rev-vdW-DF2 run on TlSnF3 [R3c] finished: unit cell volume (hexagonal axes, 30 atoms) = 606.6 Å³
GGA-PBEsol run on Ni2Si3 [P-4c2] finished: unit cell volume = 249.4 Å³, number of atoms in the cell = 20
rVV10 run on C4H4N6O5 [P21/c] finished: unit cell volume (Z = 4) = 727.9 Å³, volume per atom = 9.577 Å³
GGA-PBEsol run on Y2PdGa2 [C2/m] finished: unit cell volume = 416.3 Å³, number of atoms in the cell = 20
GGA-PBE run on Mg2Hf7Os3Rh6 [P-3m1] finished: unit cell volume = 305.5 Å³, number of formula units Z = 1, volume per atom = 16.97 Å³
r²SCAN+D3(BJ) run on SbSeI [P63mc] finished: unit cell volume (6 atoms) = 197.3 Å³, volume per atom = 32.89 Å³
r²SCAN run on BaCl2F8 [I422] finished: unit cell volume (22 atoms) = 394.0 Å³
r²SCAN+U run on CrTiTaO6 [P42nm] finished: unit cell volume (Z = 2) = 193.1 Å³
LDA run on ordered MoGe0.5Si0.5 [Fm-3m] finished: unit cell volume (16 atoms) = 223.8 Å³
WC run on rock salt GeTe finished: unit cell volume = 210.3 Å³, number of atoms in the cell = 8, volume per atom = 26.29 Å³
r²SCAN run on MnFe4Si3 [Amm2] finished: unit cell volume = 371.2 Å³, number of formula units Z = 4
SevenNet-0+D3(BJ) (machine-learned potential) run on Ba3ZrTi2O9 [Cmm2] finished: unit cell volume (30 atoms) = 415.5 Å³
SOGGA run on NiCu2Sn [Amm2] finished: unit cell volume (Z = 4) = 210.2 Å³
MACE-MPA-0 (machine-learned potential) run on GeSc2Se2Te2 [I-4m2] finished: unit cell volume (Z = 2) = 373.8 Å³
r²SCAN run on Ti2Nb3C [C2] finished: unit cell volume (144 atoms) = 2238 Å³
LDA run on zinc-blende AlP [F-43m] finished: unit cell volume = 161.3 Å³, number of atoms in the cell = 8
r²SCAN+rVV10 run on rock-salt YTe [Fm-3m] finished: unit cell volume (8 atoms) = 232.0 Å³, volume per atom = 29.00 Å³
MS1 run on Mg2B3 [C2/m] finished: unit cell volume (Z = 2) = 135.3 Å³, volume per atom = 13.53 Å³
r²SCAN run on BaMnCuP2 [P4/nmm] finished: unit cell volume = 202.9 Å³, number of atoms in the cell = 10
r²SCAN run on NiZr4S8 [C2/m] finished: unit cell volume = 530.4 Å³, number of atoms in the cell = 26
r²SCAN0 run on rock salt YS [Fm-3m] finished: unit cell volume = 167.0 Å³, number of formula units Z = 4
PET-OMat-S (machine-learned potential) run on Mn2CoIn [F-43m] finished: unit cell volume (Z = 4) = 231.7 Å³, volume per atom = 14.48 Å³
PBE+D3(BJ) run on 1T-TiSe2 finished: unit cell volume (Z = 1) = 61.48 Å³
SevenNet-0+D3(BJ) (machine-learned potential) run on InGaS2 [P63mc] finished: unit cell volume = 191.7 Å³, number of formula units Z = 2